DFT results

CuCoTeO6 (Pc, #7) / r2SCAN+U / formation enthalpy -1.02 eV atom⁻¹
MnFeAl2 (Fm-3m, #225), non-spin-polarized / r2SCAN meta-GGA / formation enthalpy 0.07 eV atom⁻¹
Li2TlAsS4 (I-42m, #121) / r2SCAN meta-GGA / formation enthalpy -0.78 eV atom⁻¹
Ni7SbAs2 (I4/mmm, #139) / r2SCAN meta-GGA / formation enthalpy -0.18 eV atom⁻¹
Ba6Sb2AsTe (P21/c) / r2SCAN+rVV10 / formation enthalpy -1.34 eV atom⁻¹
NaSm3GeS7 (P63) / r2SCAN meta-GGA / formation enthalpy -1.80 eV atom⁻¹
LaMgAg2Al2 (P-3m1, #164) / r2SCAN meta-GGA / formation enthalpy -0.31 eV atom⁻¹
AlSbSeCl4 (I-4, #82) / r2SCAN+rVV10 / formation enthalpy -1.34 eV atom⁻¹
ZnCdN12 (P1, #1) / PET-MAD-S 1.6 (machine-learned potential) / formation enthalpy 0.38 eV atom⁻¹
Rb2TeI2Br4 (I4/m, #87) / r2SCAN+rVV10 / formation enthalpy -1.08 eV atom⁻¹
Zn2In2S5 (R3m) / r2SCAN+rVV10 / formation enthalpy -0.78 eV atom⁻¹
YRu2BP (Cmcm, #63) / DFT (PBEsol) / formation enthalpy -0.75 eV atom⁻¹
RbTlAg2Cl5 (P4/mmm, #123) / r2SCAN+rVV10 / formation enthalpy -1.15 eV atom⁻¹
Sc4Pd (I4/mmm) / r2SCAN+rVV10 / formation enthalpy -0.32 eV atom⁻¹
Cu3Ga2Sb (P4/mmm, #123) / DFT-LDA / formation enthalpy 0.15 eV atom⁻¹
RaVN2 (Cmce, #64) / r2SCAN meta-GGA / formation enthalpy -1.19 eV atom⁻¹
PdPtIn2 (P4/mmm, #123) / r2SCAN meta-GGA / formation enthalpy -0.52 eV atom⁻¹
CsTl2NbSe4 (I-42m, #121) / PET-MAD-S 1.6 (machine-learned potential) / formation enthalpy -0.95 eV atom⁻¹
CaHfNbIr2 (I-4m2) / r2SCAN meta-GGA / formation enthalpy -0.69 eV atom⁻¹
Li4PaHf3S8 (R-3m, #166) / r2SCAN meta-GGA / formation enthalpy -1.68 eV atom⁻¹
PuTiBr6 (C2/m, #12) / r2SCAN+U+rVV10 / formation enthalpy -1.62 eV atom⁻¹
KCeTe4 (P4/nbm, #125) / r2SCAN+rVV10 / formation enthalpy -1.13 eV atom⁻¹
Zr4Cu (I4/mmm, #139) / SG4 / formation enthalpy -0.07 eV atom⁻¹
PbHg4S3Se2 (Imm2, #44) / PET-MAD-S 1.6 (machine-learned potential) / formation enthalpy -0.26 eV atom⁻¹